Simulation summary

Nb4VN6 in P6322, hexagonal (double counting: fixed, bands: r2scan, kelvin: 600) was studied in r²SCAN+DMFT at 600 K with a fixed double counting, where its minimum of the magnetic-ion character at the VBM and at the CBM (DMFT, 0 if gapless or if the gap is set by a wide band) equals 0.00 %.
Within r²SCAN+DMFT at 600 K with a fixed double counting, KLi2BaNb2As4 in P-4m2, tetragonal (double counting: fixed, bands: r2scan, kelvin: 600) is found to have a minimum of the magnetic-ion character at the VBM and at the CBM (DMFT, 0 if gapless or if the gap is set by a wide band) of 0.00 %.
Within r²SCAN+DMFT at 600 K with a fixed double counting, FeNi2Zn in Fm-3m, cubic (double counting: fixed, bands: r2scan, kelvin: 600) is found to have a minimum of the magnetic-ion character at the VBM and at the CBM (DMFT, 0 if gapless or if the gap is set by a wide band) of 0.00 % and a site-averaged persistent magnetic moment μ_Fe in DMFT of 2.44 μB.
Within PBEsol+DMFT at 600 K with a fixed double counting, triclinic RhBi2 is found to have a minimum of the magnetic-ion character at the VBM and at the CBM (DMFT, 0 if gapless or if the gap is set by a wide band) of 0.00 %.
Within PBEsol+DMFT at 600 K with a fixed double counting, NbMoFeRu3ZnSn in P4/nmm, tetragonal (double counting: fixed, bands: pbesol, kelvin: 600) is found to have a minimum of the magnetic-ion character at the VBM and at the CBM (DMFT, 0 if gapless or if the gap is set by a wide band) of 0.00 %.
B2 FeCo in Pm-3m was studied in PBEsol+DMFT at 600 K with a fixed double counting, where its minimum of the magnetic-ion character at the VBM and at the CBM (DMFT, 0 if gapless or if the gap is set by a wide band) equals 0.00 % and its site-averaged persistent magnetic moment μ_Fe in DMFT equals 2.40 μB.
Within r²SCAN+DMFT at 600 K, Ra4Ta4O11 in P4/mmm, tetragonal is found to have a minimum of the magnetic-ion character at the VBM and at the CBM (DMFT, 0 if gapless or if the gap is set by a wide band) of 0.00 %.
Within r²SCAN+DMFT at 600 K with a fixed double counting, Fe5Al4Si in P4/mmm, tetragonal is found to have a minimum of the magnetic-ion character at the VBM and at the CBM (DMFT, 0 if gapless or if the gap is set by a wide band) of 0.00 %.
Within PBEsol+DMFT at 600 K, LaNbO3 in Pnma, orthorhombic (double counting: following, bands: pbesol, kelvin: 600) is found to have a minimum of the magnetic-ion character at the VBM and at the CBM (DMFT, 0 if gapless or if the gap is set by a wide band) of 0.00 %.
MnNi4Al6 in Immm, orthorhombic (double counting: fixed, bands: pbesol, kelvin: 600) was studied in PBEsol+DMFT at 600 K with a fixed double counting, where its minimum of the magnetic-ion character at the VBM and at the CBM (DMFT, 0 if gapless or if the gap is set by a wide band) equals 0.00 %.
Mn5FeCo6 in Cmmm, orthorhombic was studied in PBEsol+DMFT at 600 K with a fixed double counting, where its minimum of the magnetic-ion character at the VBM and at the CBM (DMFT, 0 if gapless or if the gap is set by a wide band) equals 0.00 %.
Within PBEsol+DMFT at 600 K with no U on the anions, BeMnO2 in Pna21 (double counting: following, bands: pbesol, kelvin: 600) is found to have a minimum of the magnetic-ion character at the VBM and at the CBM (DMFT, 0 if gapless or if the gap is set by a wide band) of 0.00 %.